Simulation summary

Within MACE-MPA-0 (machine-learned potential), diiron silicide [#189] is found to have a unit cell volume of 101.7 Å³ and a number of atoms in the cell of 9.
Within r2SCAN+SOC, In2Ru4Lu3Y3 [#139] is found to have a conventional cell volume of 507.5 Å³ and a number of formula units Z of 2.
CeTl2KBr6 [#14] was studied in r2SCAN+U, where its conventional cell volume equals 750.0 Å³ and its number of atoms in the cell equals 20.
Cs2V2TeSSe4 [P1] was studied in N12 (remark: doubtful: it relaxed to a cell whose proportions differ from the given one's by over 8%), where its unit-cell volume (10 atoms) equals 318.5 Å³.
post-perovskite gallium oxide was studied in DFT (PBEsol), where its volume of the conventional unit cell (Z = 4) equals 185.4 Å³.
Within DFT (r2SCAN), TiSrN2 [#129] is found to have a unit cell volume of 116.4 Å³, a number of atoms in the cell of 8 and a volume per atom of 14.56 Å³.
Within DFT (r2SCAN), SnYI5 [#12] is found to have a cell volume V (Z = 4) of 1271 Å³ and a volume per atom of 45.38 Å³.
Within DFT (r2SCAN), Ag2La5Si2 [#64] is found to have a cell volume of 1036 Å³, a number of formula units Z of 4 and a volume per atom of 28.79 Å³.